Simulation summary

We ran r2SCAN + spin-orbit coupling on NiCu3 (R-3m) and found that its spin magnetization is 0.09 T.

We ran r2SCAN on Nb2Fe3Al (P4/mmm) and found that its net spin moment is 0.7 μB/atom.

We ran r2SCAN on Sr2Zn5Si (Cmcm) and found that its ΔH_f is -0.3 eV/atom.

We ran r2SCAN+rVV10 on RbSnP (P6_3mc) and found that its electron effective mass m* is 0.19 mₑ.

When AlSbO4 (Cmmm) is calculated with r2SCAN shifted to the HSE06 gap, the refractive index n (λ → ∞) is 1.86, the ion-clamped dielectric constant is 3.48, the n(589 nm) is 1.89, the Δn(λ → ∞) is 0.075, the double refraction for 589 nm light is 0.075 and the reciprocal dispersive power is 48.

We ran r2SCAN on Cu2InBS4 (I-4) (at 300 K) and found that its median mean free path Λ of thermal energy carriers is 64 nm, its median phonon group velocity (heat-carrying modes) is 2.5 km/s and its median τ_ph (heat carriers) is 23 ps.

When Cd3Hg2Se5 (R3m) (+1% biaxial strain in the (10-10) plane) is calculated with PET-OMat-S (machine-learned potential), the average volume per atom is 31 Å³ per atom.

We ran r2SCAN on Mg3RuPd2InGa2 (Amm2) and found that its density is 6.994 g/cc, its average nearest-neighbour interatomic distance is 2.644 Å, its unit-cell parameter a is 3.217 Å, its lattice parameter b is 12.75 Å, its c-axis length is 7.424 Å and its average distance from the Ga site to its 4 nearest neighbors is 2.608 Å.

We ran r2SCAN on CsBiO2 (C2/c) and found that its oxygen 2p occupation number per atom is 5.1 and its mean energy of the filled oxygen 2p states measured from the valence band edge is -1.81 eV.

We ran r2SCAN+U on a (101) slab of VO (Pmmn) and found that its E_surf is 1.4 J m⁻².

When Ga vacancy in Ba4Ga2O7 (P21/c) (site 4e at 0.07 0.07 0.2) is calculated with HSE06, the transition level ε(2+/3+) measured from the VBM is 0.48 eV, the transition level ε(2+/3+) measured down from the CBM is 4.56 eV, the transition level ε(+/2+) measured down from the CBM is 4.01 eV, the transition level ε(-/+) measured from the VBM is 1.49 eV and the transition level ε(-/+) measured down from the CBM is 3.56 eV.

When Ni2RhPt3 (P4/mmm) is calculated with r2SCAN, the logarithmic derivative of the magnetic moment with respect to volume is 1.20 and the bulk modulus of elasticity is 241 GPa.

We ran r2SCAN+rVV10 on C6H4N2O (P21/c) and found that its energy separation between the two highest valence bands is 0.00 eV.

When TiBiS2 (P-6m2) (+3.6% shear strain between [11-20] and [0001]) is calculated with r2SCAN, the lowest optical phonon frequency at Γ (imaginary shown as negative) is 44.88 cm-1.

When Tb4OsBr4 (C2/c) is calculated with r2SCAN+rVV10, the Tb–Os nearest-neighbor distance is 2.89 Å and the Tb–Br nearest-neighbor distance is 2.94 Å.

When KSm2Sb3Se8 (Pnma) is calculated with r2SCAN+rVV10, the average Bader volume of K is 20.3 Å³, the average Bader volume of Sm is 18.4 Å³, the average Bader volume of Sb is 23.3 Å³ and the average Bader volume of Se is 31.6 Å³.

We ran r2SCAN on L12 ScIr3 (Pm-3m) and found that its average volume per atom is 15 Å³ per atom.

We ran rigid-ion Morse (force field) on a (001) slab of Ti2GeO6 (P4_2/mnm) (4.4 Å film) and found that its E_surf is 2.6 J m⁻².

When Ca6PbO8 (Fm-3m) is calculated with HSE06, the calculated energy gap is 3.4 eV.

When Ti2CoZn2 (I4/mmm) is calculated with r2SCAN, the electric field gradient (EFG) V_zz at titanium nuclei is 0.58 ×10²¹ V/m², the titanium electric field gradient (EFG) asymmetry parameter is 0.21, the modulus of the titanium nuclear quadrupole coupling e²Qq/h is 3.45 MHz, the highest Ti NQR frequency is 0.737 MHz, the electric field gradient (EFG) V_zz at cobalt nuclei is -2.51 ×10²¹ V/m² and the cobalt electric field gradient (EFG) asymmetry parameter is 0.92.

We ran r2SCAN on BaMg2Ag2Sn2 (R-3m) and found that its elastic shear modulus is 26.3 GPa, its modulus of elasticity in tension is 66.5 GPa, its negative ratio of transverse to axial strain is 0.26, its density is 5.91 g/cc, its bulk modulus of elasticity is 46.5 GPa and its universal elastic anisotropy index is 1.9.

We ran LDA on BeHgZnS3 (Imm2) and found that its calculated lowest direct band-gap energy E_dir is 1.105 eV.

When I4/mmm Rb2HgO2(001) on P213 RuSi(100) is calculated with r2SCAN+rVV10 with HSE06 band edges, the valence band offset E_v(Rb2HgO2) − E_v(RuSi) is -1.58 eV and the conduction band offset E_c(Rb2HgO2) − E_c(RuSi) is 1.12 eV.

We ran r2SCAN on a (101) slab of YAg2 (I4/mmm) (Y termination above Ag and, on the other side, Ag termination above Ag) and found that its mean specific surface energy is 1.39 J m⁻² and its average isotropic surface stress (positive = tensile) is 1.3 N/m.

When Ag2Au8Ge (P4/mmm) is calculated with r2SCAN (remark: metallic, and in good metals electrons carry most of the heat), the ratio of bulk to shear moduli (K/G) is 5.81, the longitudinal speed of sound is 3.15 km/s, the transverse elastic wave velocity v_t is 1.18 km/s, the Debye-averaged speed of sound is 1.34 km/s, the θ_Debye is 152 K and the κ_min is 0.45 W/m-K.

We ran r2SCAN shifted to the HSE06 gap on SrPH (P2_1/m) and found that its refractive index n at 39° from [100] (λ = 589 nm) is 2.58, its index of refraction along b at a wavelength of 589 nm is 2.73 and its refractive index n for 589 nm light polarised at 32° to the c axis is 2.75.

We ran r2SCAN on BaTiF6 (R-3m) and found that its Ti–F nearest-neighbor distance is 1.87 Å and its Ba–F nearest-neighbor distance is 2.79 Å.

We ran r2SCAN on the (10-13) surface of Sc2Hf3N4 (P-3m1) and found that its WF is 2.9 eV.

When Pd2PtAuZn (Cmcm) is calculated with r2SCAN+SOC, the average volume per atom is 15 Å³ per atom.

We ran r2SCAN+rVV10 on Cs2K2CdAs2 (R-3m) and found that its energy above the hull (EAH) is 9 meV per atom, its cohesive energy (E_coh) is 2.09 eV/atom and its density is 3.38 g/cc.

When Rb2NpS3 (C2/m) is calculated with r2SCAN+rVV10, the energy above the hull (EAH) is 0.0 meV per atom, the cohesive energy (E_coh) is 4.36 eV/atom, the density is 4.73 g/cc and the SOC-corrected formation energy is -1.725 eV/atom.

When K3CaHP2O8 (C2/m) is calculated with r2SCAN, the average Bader volume of K is 18.8 Å³, the average Bader volume of Ca is 11.6 Å³, the average Bader volume of H is 1.1 Å³, the average Bader volume of P is 2.8 Å³ and the average Bader volume of O is 16.7 Å³.